Within r²SCAN, Ti₂Ni (I4/mcm) is found to have a volume of the unit cell of 176.3 Å³, a number of formula units Z of 4 and a volume per atom of 14.69 Å³. InGaAlN₃ (P2₁) was studied in PET-OMat-S+D3(BJ) (machine-learned potential), where its cell volume V (Z = 2) equals 147.8 Å³. Within GFN1-xTB (tight binding), PbBi₂Te₂Se₂ (P2/m) is found to have a unit cell volume (Z = 2) of 390.8 Å³. Within r²SCAN, Ra₉Pr₄W₁₁O₄₈ (P1) is found to have a volume of the conventional unit cell (72 atoms) of 1225 Å³. Within PBEsol, PtNi₃Se₆ (R3) is found to have a unit cell volume (hexagonal axes, Z = 3) of 528.0 Å³ and a volume per atom of 17.60 Å³. Pt₃Se₄Te₂ (P3m1) was studied in rev-vdW-DF2, where its unit cell volume (Z = 1) equals 197.3 Å³ and its volume per atom equals 21.93 Å³. FeRhPtAu₅ (Pmm2) was studied in PBEsol, where its cell volume V (Z = 1) equals 126.1 Å³. Within r²SCAN, Nb₂WMo₄ (Fmm2) is found to have a unit cell volume of 455.9 Å³ and a number of atoms in the cell of 28. Within r2SCAN+U, Fe(OH)₃ (R3c) is found to have a unit cell volume (hexagonal axes) of 331.0 Å³ and a number of formula units Z of 6. Na₂MgAlF₇ (Imma) was studied in r²SCAN, where its volume of the conventional unit cell (44 atoms) equals 511.7 Å³. Within r2SCAN+U, LiBa₈Mg₂MnMo₄O₂₄ (I4/mmm) is found to have a unit cell volume of 1065 Å³ and a number of atoms in the cell of 80. TlVF₃ (P6₃mc) was studied in r²SCAN, where its volume of the conventional unit cell equals 168.4 Å³, its number of atoms in the cell equals 10 and its volume per atom equals 16.84 Å³. Within r²SCAN, TaW₅ (P1̄) is found to have a cell volume of 97.12 Å³ and a number of formula units Z of 1. Within MACE-MPA-0 (machine-learned potential), HfGeSiO₆ (P2) is found to have a cell volume V of 164.3 Å³ and a number of formula units Z of 1. Pb2SSe (P4/nmm) was studied in SevenNet-l3i5 (machine-learned potential), where its volume of the conventional unit cell (8 atoms) equals 228.9 Å³. Within PET-OMat-S (machine-learned potential), VRhNi2 (P4/mmm) is found to have a conventional cell volume (Z = 1) of 48.34 Å³.